DFT results

DFT-LDA gives hexagonal cadmium sulphide (CdS) (space group P63mc, #186) a cell volume V (Z = 4) of 195.4 Å³ and a volume per atom of 24.42 Å³. DFT (PBEsol) gives orthorhombic Ti3Mo3Si4 (space group Amm2, #38) a cell volume V of 287.0 Å³ and a number of atoms in the cell of 20. r2SCAN+rVV10 gives trigonal Sn3Se2S (space group P-3m1, #164) a cell volume V (6 atoms) of 155.3 Å³. PET-MAD-S 1.6 (machine-learned potential) predicts that tetragonal AgScS2 (space group I-42d, #122) has a cell volume V of 387.1 Å³, a number of atoms in the cell of 16 and a volume per atom of 24.19 Å³. DFT (r2SCAN) predicts that tetragonal SrIrPdSi2 (space group I-4m2, #119) has a cell volume V of 181.2 Å³ and a number of formula units Z of 2. RPBE gives cubic KNaSbNbO6 (space group F-43m, #216) a cell volume V of 528.6 Å³ and a number of formula units Z of 4. r2SCAN+rVV10 predicts that monoclinic Mg2Cd2TeSe3 (space group C2, #5) has a cell volume V of 459.4 Å³, a number of formula units Z of 2 and a volume per atom of 28.71 Å³. DFT (r2SCAN) predicts that Sr2PdGa3 (space group P-6m2) has a cell volume V (Z = 1) of 151.5 Å³. DFT (r2SCAN) gives monoclinic Rb2V4O9 (space group C2, #5) a cell volume V (Z = 2) of 476.4 Å³. PET-OMat-S (machine-learned potential) gives rhombohedral Co2Ni2Al3 (space group R-3m, #166) a cell volume V (hexagonal axes) of 260.1 Å³, a number of formula units Z of 3 and a volume per atom of 12.39 Å³. DFT (PBE) gives monoclinic MgCdCu4O6 (space group Cm, #8) a cell volume V (24 atoms) of 302.2 Å³. PET-OMAD-S (machine-learned potential) gives La2CdAl7 (space group P4mm) a cell volume V of 210.1 Å³ and a number of formula units Z of 1. DFT-LDA gives monoclinic Ag2In2TeS3 (space group C2, #5) a cell volume V of 404.6 Å³, a number of formula units Z of 2 and a volume per atom of 25.29 Å³. optPBE-vdW gives orthorhombic CdZn4S4Se (space group Imm2, #44) a cell volume V of 444.4 Å³, a number of formula units Z of 2 and a volume per atom of 22.22 Å³. DFT (r2SCAN) predicts that Ti4Mn2Ga3C3 (space group C2/c) has a cell volume V of 617.3 Å³ and a number of atoms in the cell of 48. DFT (r2SCAN) gives monoclinic Mo3PtSe2S2Te4 (space group Cm, #8) a cell volume V (Z = 2) of 559.4 Å³ and a volume per atom of 23.31 Å³.